Calculated properties

tetragonal CsNaTe (P4/nmm, No. 129), temperature: 300 K | r2SCAN+rVV10 | median mean free path (MFP) of heat-conducting phonons 18 nm | median group velocity v_g of the heat carriers 1.3 km s⁻¹ | thermal-conductivity-weighted median phonon lifetime 12 ps
orthorhombic MnCoRuSn (Pmmm, No. 47) | DFT-HSE06 (remark: doubtful) | bulk modulus B_0 138 GPa
trigonal YMgPt2Al2 (P-3m1, No. 164) | DFT-r2SCAN | CIELAB lightness 78 | CIELAB a* (+ red, − green) 3 | CIELAB b* 16 | C* 17
orthorhombic SrCu2Ga3 (Cmcm, No. 63), (100) surface | DFT-r2SCAN (remark: on the SrGa side of (100), N next to Sr, H to Ga and Sr) | kinetic barrier to dissociation of surface-bound NH3 with the r2SCAN meta-GGA 0.66 eV | energy of the NH3 dissociation transition state with the r2SCAN functional -0.063 eV
a-Ni26Ti47Zr27 | DFT-r2SCAN (remark: a learned potential made the glass) | specific heat capacity in the harmonic approximation at 100 K 0.253 J/g·K | specific heat capacity in the harmonic approximation at 150 K 0.320 J/g·K | specific heat capacity in the harmonic approximation at 200 K 0.351 J/g·K | specific heat capacity in the harmonic approximation at 250 K 0.367 J/g·K | specific heat capacity in the harmonic approximation at room temperature 0.377 J/g·K | specific heat capacity in the harmonic approximation at 400 K 0.386 J/g·K
kesterite Cu2ZnGeS4 | PET-OMAD-S (machine-learned potential) | orientation-averaged phonon thermal conductivity at room temperature 9.589 W/m·K | lattice thermal conductivity perpendicular to the c axis at room temperature 9.585 W/m·K | κ_L along the c axis at room temperature 9.596 W/m·K | orientation-averaged phonon thermal conductivity at room temperature for isotopically pure material 9.722 W/m·K
monoclinic Cu2Sn2Cl7 (C2/m, No. 12) | r2SCAN+rVV10 | hole mass along an axis tilted 7° from [10−1] 1.5 m_e | m_h* (25° from c*) 4.3 m_e | m*_h,b 5.0 m_e
cubic Cu6InO8 (Fm-3m, No. 225), (331) surface | DFT-r2SCAN | surface energy σ 0.96 J m⁻²
hexagonal La6AlSb2 (P-62m, No. 189) | r2SCAN+rVV10 | Al local moment -0.09 Bohr magnetons
NbNi6Cd (P4/mmm) | DFT-HSE06 | computed electronic band gap 0.00 eV
AlGaAs2(112) [P-4m2] [zincblende (110)]/AlInAs2(112) [P-4m2] [zincblende (110)], lattice match 2 | r2SCAN+rVV10 (remark: not checked against measurements) | valence band lineup (AlGaAs2 measured from AlInAs2) -0.13 eV | conduction band lineup (AlGaAs2 measured from AlInAs2) 0.11 eV
rhombohedral Ba3Bi2 (R-3c, No. 167) | MACE-MPA-0 (machine-learned potential) (remark: without LO-TO splitting) | top zone-centre optical mode 95 cm-1
tetragonal FeTiMoO6 (P4_2nm, No. 102) | r2SCAN+U | energy separation to the next valence band of the same spin 0.00 eV
C10H12La2O16 (P21/c), N on O's site, site 4e at 0.03 0.7 0.1 | r2SCAN+rVV10 with HSE06 band edges | luminescence band width at room temperature for capture of a hole by the defect with charge -1 0.71 eV
Zr3Al2N (P4132) | DFT-r2SCAN | J_s 0.063 T | spin polarization P at the Fermi energy -30 %
monoclinic TlNiSO4 (P2_1/m, No. 11) | DFT-HSE06 | largest absolute integrated magnetization in any Ni atomic sphere 1.06 Bohr magnetons